Computed values

rutile VO<sub>2</sub> in P4<sub>2</sub>/mnm, #136 was studied in PBEsol, where its unit cell volume equals 57.67 Å³ and its number of formula units Z equals 2.
Within MACE-MPA-0 (machine-learned potential), tetragonal NaBiRu<sub>2</sub>O<sub>6</sub> in P4/mmm, #123 is found to have a unit cell volume (10 atoms) of 123.7 Å³.
LiZrNbAu in Pmm2 was studied in PBE, where its unit cell volume equals 143.9 Å³, its number of atoms in the cell equals 8 and its volume per atom equals 17.99 Å³.
rhombohedral B<sub>7</sub>P<sub>2</sub>As<sub>3</sub>Sb<sub>2</sub> in R3m, #160 was studied in GAM, where its unit cell volume (hexagonal axes, 42 atoms) equals 598.2 Å³.